DFT results

zinc-blende CuCl (F-43m) by DFT-PBEsol → Poisson's ratio (Voigt–Reuss–Hill average) 0.423, longitudinal wave velocity of the polycrystalline aggregate 4.171 km s⁻¹, transverse wave speed c$_{T}$ in a polycrystalline solid 1.527 km s⁻¹, θ$_{D}$^el 194.3 K; vs experiment: Poisson's ratio = 0.396 (zincblende, Hill average from single-crystal stiffnesses, ultrasonic pulse), longitudinal speed of sound = 3.512 km/s (zincblende, Hill average from single-crystal stiffnesses, ultrasonic pulse), transverse speed of sound = 1.456 km/s (zincblende, Hill average from single-crystal stiffnesses, ultrasonic pulse), Debye temperature = 240 K (sphalerite, 300 K)
cubic ScNi$_{2}$ (Fd-3m) by DFT-r2SCAN → Poisson's ratio (Voigt–Reuss–Hill average) 0.310, longitudinal wave velocity of the polycrystalline aggregate 6.058 km s⁻¹, transverse wave speed c$_{T}$ in a polycrystalline solid 3.179 km s⁻¹, θ$_{D}$^el 445.9 K
orthorhombic Ba$_{2}$SrY (Cmmm) by DFT-PBEsol → Poisson's ratio (Voigt–Reuss–Hill average) 0.244, longitudinal wave velocity of the polycrystalline aggregate 2.581 km s⁻¹, transverse wave speed c$_{T}$ in a polycrystalline solid 1.502 km s⁻¹, θ$_{D}$^el 138.3 K